DFT results

Calculations on FeIn(BO3)2 (space group No. 148) (evaluated at temperature T = 300 K) with r2SCAN+U yield a third-order force as a percentage of the second-order force for classical thermal displacements of 13, a four-phonon scattering as a percentage of all scattering of heat-carrying phonons of 3 and a wave-like tunneling share of κL in percent of 2. With r2SCAN with HSE06 band edges, we obtain for a promethium dopant on a calcium site in CaIn2O4 (space group No. 227) (remark: further charges may be stable; 4f levels left out) a (+/0) donor level above the valence band of 3.51 eV and a (+/0) donor level below the conduction band of 0.05 eV.